| crystal | symmetry | case | theory | remark | result |
|---|---|---|---|---|---|
| zirconium molybdate | C2/m, #12 | uniaxial strain ∥ [001]: +1.6%, transverse dimensions constant | vdW-DF-cx | - | calculated energy gap 2.83 eV |
| ytterbium oxychloride | R-3m, #166 | P = 6 GPa | r²SCAN+D3(BJ) | - | cell volume per atom 16.6 Å³ per atom |
| (101)-oriented Rb2TeO2F4 surface | I4/m, #87 | 20.4 Å thin film | r²SCAN+D4 | - | E_vac − E_VBM 6.64 eV |
| PtSbS | P213, #198 | - | DFT (r2SCAN) | - | 400–700 nm absorption cross section per volume of a sphere in water in the small-particle limit 12 μm²/μm³; 700–1350 nm absorption cross section per volume of a sphere in water in the small-particle limit 9.4 μm²/μm³ |
| Sr4Zr3O10 | Pbca, #61 | - | DFT (r2SCAN) | - | ∂Eg/∂p 20.0 meV/GPa; calculated band-gap deformation potential dE_g/d ln V -2.87 eV; calculated logarithmic volume derivative of the minimum direct bandgap -3.00 eV; bulk modulus of elasticity 144 GPa |
| FrTiI3 | C2/m, #12 | - | r²SCAN+U+rVV10 | - | calculated smallest direct gap 1.99 eV; calculated band gap with SOC 1.91 eV |
| Cs2NpSnS4 | P2/m, #10 | - | r²SCAN+rVV10 | - | valence-band separation Ev1 − Ev2 within the VBM spin channel 0.52 eV |
| CaNi4Cu8 | I4/mmm, #139 | - | DFT (r2SCAN) | - | first-neighbor distance r(Ni–Ni) 2.36 Å; Ni–Cu nearest-neighbor distance 2.39 Å; first-neighbor distance r(Cu–Cu) 2.45 Å; Ca–Cu nearest-neighbor distance 2.92 Å |
| Zr3ZnIn2 | P4/mmm, #123 | Pb-for-In substitution, 1 of 18 replaced | r²SCAN+rVV10 | - | substitution energy 0.43 eV |
| Y2Cu2O2SeS | P4mm, #99 | - | DFT (r2SCAN) | - | electron Fröhlich parameter αe 1.18; electron polaron binding energy Ep 44 meV; polaronic electron mass 0.43 m0; Frohlich coupling strength for holes 2.13; polaron binding energy for holes 82 meV; polaronic hole mass 1.5 m0 |
| MgV2S4 | C2/m, #12 | - | SevenNet-l3i5 (machine-learned potential) | - | lowest zone-centre optic mode frequency (negative when imaginary) 133.4 1/cm |
| AgCuAl2O4 | P-6m2 | - | DFT (r2SCAN) | - | ΔE_hull 27 meV per atom; cohesion energy 5.40 eV per atom; mass per unit volume 5.74 g/cc |
| BaAl2Ge2 | I4/mmm, #139 | - | EV93 | - | average DOS within approximately ±0.2 eV of the Fermi level 0.215 states/eV per atom |
| MgNiCo3O8 | R-3m, #166 | - | r²SCAN+U | - | heat of formation -1.27 eV per atom |
| Ba3InSb2O9 | P-3m1, #164 | - | DFT (r2SCAN) | - | G-modulus 84.8 GPa; E 213 GPa; ν 0.25; mass per unit volume 6.93 g/cc; bulk modulus of elasticity 144 GPa; A^U 0.00 |
| Ti3SiN | Cmcm, #63 | dilute O-for-N substitution | DFT (r2SCAN) | with a chemical potential of -4.2 eV for the replaced atom | solution energy relative to the elemental solute -5.77 eV |